DFT results

* Ag2Pd(NO2)4 (P21/c), (001) surface, ending in O (out of AgN2O) over O, AgN2 (out of AgN2O) and 3 O: r2SCAN azimuthally averaged tensile surface stress 0.2 N/m
* cubic Laves phase YbRh₂(311) surface, outermost layer half a layer of Rh, subsurface Yb: r2SCAN azimuthally averaged tensile surface stress 2.1 N/m
* KY(SeO₃)₂(100) surface (Pnma, no. 62), outermost layer Se, subsurface O, 2 O and Y: r2SCAN azimuthally averaged tensile surface stress 0.9 N/m
* ZrMn₄Al₈(110) surface (I4/mmm, no. 139), outermost layer half a layer of Mn, subsurface 2 Al: r2SCAN azimuthally averaged tensile surface stress 1.2 N/m
* CePdGa₆(001) surface (P4/mmm, no. 123), outermost layer half a layer of Ce, subsurface Ga: r2SCAN azimuthally averaged tensile surface stress 2.2 N/m
* ScNiP(100) surface (Pnma, no. 62), outermost layer Sc, subsurface Ni: r2SCAN azimuthally averaged tensile surface stress 0.4 N/m
* 211 MAX phase V₂AlC(101̄1) surface, outermost layer half a layer of C, subsurface Al: r2SCAN azimuthally averaged tensile surface stress 1.3 N/m
* BaAgScSe₂S(011) surface (Cmcm, no. 63), outermost layer Ag, subsurface SeS: r2SCAN azimuthally averaged tensile surface stress 0.7 N/m
* CrB-type CaSi(001) surface, outermost layer CaSi, subsurface CaSi: r2SCAN azimuthally averaged tensile surface stress 1.8 N/m
* CaAgBi (P63mc), (10-10) surface, ending in AgBi over 2 Ca: r2SCAN+rVV10 azimuthally averaged tensile surface stress 0.4 N/m
* YRhIr (Imma), (001) surface, ending in half a plane of Rh over Y: r2SCAN azimuthally averaged tensile surface stress 2.7 N/m
* NaLaTiO4 (P4/nmm), (001) surface, ending in Na over O: r2SCAN azimuthally averaged tensile surface stress 0.5 N/m